{"compound": "intermetallic Hf₁₇Pd₆Cu₂", "space_group": "I4/mmm", "method": "GGA-PBEsol", "calculated density [g/cm^3]": 13.46, "energy relative to competing phases [meV atom⁻¹]": 7, "total DOS at the Fermi energy [per eV per atom]": 0.63}
{"compound": "TiZrW2Si2", "space_group": "I4mm", "method": "r2SCAN meta-GGA", "calculated density [g/cm^3]": 9.431, "average nearest-neighbor distance [Å]": 2.666, "lattice parameter along the a axis [Å]": 3.761, "lattice parameter c [Å]": 14.01, "mean bond length between the W site and its 8 nearest neighbours [Å]": 2.659}
{"compound": "intermetallic LiBi₂", "space_group": "Pnnm", "method": "r2SCAN meta-GGA", "calculated density [g/cm^3]": 8.11, "atomization energy per atom [eV per atom]": 2.19, "total DOS at the Fermi energy [per eV per atom]": 0.358}
{"compound": "intermetallic IrAu₈", "space_group": "I4/mmm", "method": "r2SCAN meta-GGA", "calculated density [g/cm^3]": 19.06, "energy relative to competing phases [meV atom⁻¹]": 162, "atomization energy per atom [eV per atom]": 3.67, "total DOS at the Fermi energy [per eV per atom]": 0.53}
{"compound": "nickel tin telluride (Ni₂SnTe₃)", "space_group": "P2₁", "method": "r2SCAN meta-GGA", "calculated density [g/cm^3]": 8.01, "energy relative to competing phases [meV atom⁻¹]": 76, "atomization energy per atom [eV per atom]": 3.40, "total DOS at the Fermi energy [per eV per atom]": 0.53}
{"compound": "strontium bismuth antimonide (Sr₂BiSb₂)", "space_group": "Immm", "method": "GGA-PBEsol", "calculated density [g/cm^3]": 6.432, "average nearest-neighbor distance [Å]": 3.242, "lattice parameter along the a axis [Å]": 4.541, "b [Å]": 7.617, "lattice parameter c [Å]": 9.371, "mean bond length between the Sr site and its 8 nearest neighbours [Å]": 3.450}
{"compound": "calcium yttrium oxide (CaY₂O₄)", "space_group": "I-42d", "method": "r2SCAN meta-GGA", "calculated density [g/cm^3]": 5.35, "energy relative to competing phases [meV atom⁻¹]": 95, "atomization energy per atom [eV per atom]": 6.69}
{"compound": "neptunium nickel germanide (NpNi₂Ge₂)", "space_group": "I4/mmm", "method": "r2SCAN meta-GGA", "calculated density [g/cm^3]": 10.3}
{"compound": "Co3Cu5", "space_group": "Pmm2", "method": "r2SCAN meta-GGA", "calculated density [g/cm^3]": 9.136, "average nearest-neighbor distance [Å]": 2.464, "lattice parameter along the a axis [Å]": 2.494, "b [Å]": 4.105, "lattice parameter c [Å]": 8.781, "mean bond length between the Cu site and its 12 nearest neighbours [Å]": 2.523}
{"compound": "amorphous silicon boron oxide (Si₀.₈₉B₀.₁₁O₁.₉₄₅)", "method": "r²SCAN+rVV10", "remark": "a learned potential made the glass", "mass density (ρ) [g/cm^3]": 2.156, "modulus of elasticity in tension [GPa]": 57.407, "average coordination number of the cations": 3.898, "average bond length [Å]": 1.600, "per-atom formation energy [eV per atom]": -2.913}
{"compound": "cubic Laves phase LaAl₂", "method": "r2SCAN meta-GGA", "calculated density [g/cm^3]": 4.76, "energy relative to competing phases [meV atom⁻¹]": -36, "atomization energy per atom [eV per atom]": 4.25, "total DOS at the Fermi energy [per eV per atom]": 0.62, "experiment": "density 4.74 g/cm³ (X-ray density)"}
{"compound": "TiB", "space_group": "Cmcm", "system": "no spin", "method": "r²SCAN+rVV10", "calculated density [g/cm^3]": 4.63, "atomization energy per atom [eV per atom]": 6.51, "total DOS at the Fermi energy [per eV per atom]": 0.459, "experiment": "TiB (Pnma): density 4.5 g/cm³, cohesive energy 279 kcal/mol (298 K)"}
{"compound": "magnesium zinc tin antimonide (MgZnSn₂Sb₄)", "space_group": "P222₁", "system": "periodic 2/2 multilayer", "method": "HSE06 hybrid DFT", "calculated density [g/cm^3]": 5.097, "average nearest-neighbor distance [Å]": 2.748, "lattice parameter along the a axis [Å]": 6.444, "b [Å]": 12.84, "lattice parameter c [Å]": 6.414, "mean interatomic distance between zinc and its 4 nearest neighbouring atoms [Å]": 2.689}
{"compound": "BaNi2Zn", "space_group": "Pmma", "method": "r2SCAN meta-GGA", "calculated density [g/cm^3]": 6.56, "energy relative to competing phases [meV atom⁻¹]": 18, "atomization energy per atom [eV per atom]": 3.33, "total DOS at the Fermi energy [per eV per atom]": 0.61}
{"compound": "YB₂C₂", "space_group": "P4/mbm", "method": "r2SCAN meta-GGA", "calculated density [g/cm^3]": 4.39, "atomization energy per atom [eV per atom]": 6.88, "total DOS at the Fermi energy [per eV per atom]": 0.182}
{"compound": "intermetallic Ca₅FePb₃", "space_group": "P6₃/mcm", "method": "r2SCAN meta-GGA", "calculated density [g/cm^3]": 5.53}